Calculated properties

V9Mn3B8 (space group P2/m)
functional: DFT-PBE
unit cell volume: 190.0 Å³
number of formula units Z: 1

magnesium antimonide (Mg<sub>3</sub>Sb<sub>2</sub>) (space group P-3m1)
functional: DFT-r2SCAN
unit cell volume (5 atoms): 130.4 Å³
volume per atom: 26.09 Å³

pyrochlore Ir<sub>2</sub>In<sub>2</sub>O<sub>7</sub>
functional: DFT-r2SCAN
unit cell volume (88 atoms): 1002 Å³

RhNdSi<sub>3</sub> (space group I4mm)
functional: DFT-r2SCAN
unit cell volume: 175.3 Å³
number of formula units Z: 2

Al<sub>2</sub>HfSi (space group I4/mmm)
functional: DFT-r2SCAN
unit cell volume: 129.8 Å³
number of formula units Z: 2

U<sub>5</sub>HgRb<sub>12</sub>Br<sub>36</sub> (space group P-1)
functional: r²SCAN+U
unit cell volume (Z = 1): 2058 Å³

BaMgO2 (space group P4/nmm)
functional: vdW-DF3-opt2
unit cell volume: 121.6 Å³
number of formula units Z: 2

CsHg2GaSe4 (space group I222)
functional: DFT-r2SCAN
unit cell volume: 528.8 Å³
number of atoms in the cell: 16

AlB<sub>3</sub>AsSb<sub>3</sub> (space group Pmm2)
functional: DFT-r2SCAN
unit cell volume (Z = 1): 155.5 Å³
volume per atom: 19.44 Å³

WPb<sub>2</sub>O<sub>5</sub> (space group C2/c)
functional: DFT-PBEsol
unit cell volume: 471.9 Å³
number of formula units Z: 4

TaSr<sub>3</sub>LiO<sub>6</sub> (space group R-3c)
functional: r²SCAN+D3(BJ)
unit cell volume (hexagonal axes, Z = 6): 919.9 Å³

AlVPd2 (space group P4/mmm)
functional: PET-OMAD-S (machine-learned potential)
unit cell volume: 55.34 Å³
number of atoms in the cell: 4

OsBaF<sub>6</sub> (space group R-3)
functional: DFT-PBEsol
unit cell volume (hexagonal axes): 344.1 Å³
number of atoms in the cell: 24

Y2Rh5P2 (space group P4/mmm)
functional: DFT-HSE06
unit cell volume (Z = 1): 142.5 Å³

wurtzite boron arsenide (space group P6<sub>3</sub>mc)
functional: DFT-PBE
unit cell volume: 55.79 Å³
number of formula units Z: 2

SnTiZn<sub>2</sub>O<sub>6</sub> (space group R3)
functional: DFT-PBEsol
unit cell volume (hexagonal axes): 326.5 Å³
number of atoms in the cell: 30

Rh<sub>4</sub>As<sub>4</sub>SO<sub>3</sub> (space group Cm)
functional: HISS
unit cell volume: 341.8 Å³
number of atoms in the cell: 24

ordered In<sub>0.5</sub>Ga<sub>1.5</sub>O<sub>3</sub> (space group Cm)
functional: DFT-PBEsol
unit cell volume (20 atoms): 229.1 Å³

NbRb<sub>2</sub>CsSe<sub>3</sub>Te (space group Cm)
functional: PET-OMat-S (machine-learned potential)
unit cell volume (16 atoms): 667.9 Å³

Rh<sub>5</sub>Cr<sub>3</sub> (space group Amm2)
functional: DFT-r2SCAN
unit cell volume: 216.6 Å³
number of formula units Z: 2

Mn2SiO4 (space group Pnma)
functional: r²SCANh
unit cell volume (28 atoms): 321.2 Å³

Ga<sub>2</sub>La (space group P6/mmm)
functional: PET-OMat-S (machine-learned potential)
unit cell volume: 72.44 Å³
number of formula units Z: 1
volume per atom: 24.15 Å³

C<sub>2</sub>SiN<sub>4</sub> (space group Pm)
functional: DFT-PBEsol
unit cell volume: 105.2 Å³
number of atoms in the cell: 14

Cd<sub>3</sub>Se<sub>2</sub>Br<sub>2</sub> (space group Pmc2<sub>1</sub>)
functional: r²SCAN+D4
unit cell volume (14 atoms): 436.4 Å³

Y4C5 (space group Pbam)
functional: r²SCAN+rVV10
unit cell volume: 287.3 Å³
number of atoms in the cell: 18

Sn<sub>4</sub>Ru (space group Ccce)
functional: DFT-PBEsol
unit cell volume: 454.4 Å³
number of formula units Z: 4

GaO (space group P41212)
functional: DFT-r2SCAN
unit cell volume (Z = 8): 256.5 Å³
volume per atom: 16.03 Å³

silica (SiO<sub>2</sub>) (space group C2/c)
functional: DFT-PBEsol
unit cell volume: 357.9 Å³
number of formula units Z: 8

GaIn<sub>4</sub>P<sub>3</sub>Sb<sub>2</sub> (space group Cm)
functional: PBEsol+D3(BJ)
unit cell volume: 542.2 Å³
number of atoms in the cell: 20
volume per atom: 27.11 Å³

K4NiSb2S8 (space group P-1)
functional: DFT-PBEsol
unit cell volume: 417.2 Å³
number of atoms in the cell: 15

zinc silicon nitride (ZnSiN<sub>2</sub>) (space group P-6m2)
functional: DFT-PBEsol
unit cell volume (4 atoms): 40.17 Å³

Ti<sub>2</sub>AsF (space group P4/mmm)
functional: r²SCAN+rVV10
unit cell volume (4 atoms): 60.04 Å³
volume per atom: 15.01 Å³